Computed values

Calculations on Zr2Fe3Si (space group P6_3/mmc) with GGA-PBEsol yield a conventional cell volume (Z = 2) of 166.3 Å³. With MACE-MPA-0 (machine-learned potential), we obtain for GaIn2 (space group I4/mmm) a conventional cell volume of 146.8 Å³ and a number of formula units Z of 2. Calculations on AlGaTe5 (space group I-4) with GGA-PBEsol yield a conventional cell volume (14 atoms) of 424.5 Å³ and a volume per atom of 30.32 Å³. With r²SCAN, we obtain for HfCu (space group Pm-3m) a conventional cell volume (2 atoms) of 33.15 Å³. With GGA-PBEsol, we obtain for La2PtAu (space group Amm2) a conventional cell volume of 203.3 Å³ and a number of formula units Z of 2. With GGA-PBE, we obtain for In2GaAlSbAs3 (space group Cm) a conventional cell volume of 900.4 Å³, a number of formula units Z of 4 and a volume per atom of 28.14 Å³. Calculations on CdGaPSe (space group R3m) with GGA-PBEsol yield a conventional cell volume (hexagonal axes, Z = 3) of 283.6 Å³. Calculations on LiFeCl4 (space group I-4) with r²SCAN yield a conventional cell volume of 316.3 Å³, a number of atoms in the cell of 12 and a volume per atom of 26.36 Å³. With r²SCAN+rVV10, we obtain for NaMgPS4 (space group I-4) a conventional cell volume of 352.5 Å³ and a number of formula units Z of 2. With LDA, we obtain for MnP-type PdSi (space group Pnma) a conventional cell volume of 114.7 Å³, a number of formula units Z of 4 and a volume per atom of 14.34 Å³. Calculations on Ag2HgGeS4 (space group I-4) with r²SCAN yield a conventional cell volume of 371.1 Å³, a number of formula units Z of 2 and a volume per atom of 23.20 Å³. Calculations on Ti12Ga3Al (space group P4/mmm) with r²SCAN yield a conventional cell volume (16 atoms) of 260.5 Å³ and a volume per atom of 16.28 Å³. Calculations on Pb2Sn2MgTe5 (space group R3m) with r²SCAN yield a conventional cell volume (hexagonal axes, 30 atoms) of 966.8 Å³. With GGA-PBEsol, we obtain for Ba2MoZnN (space group P4/mmm) a conventional cell volume of 126.8 Å³ and a number of formula units Z of 1. With GFN1-xTB (tight binding), we obtain for InAl7As7P (space group Cm) a conventional cell volume of 706.9 Å³ and a number of atoms in the cell of 32. Calculations on MgYRhCu (space group F-43m) with LAK yield a conventional cell volume of 300.2 Å³ and a number of formula units Z of 4.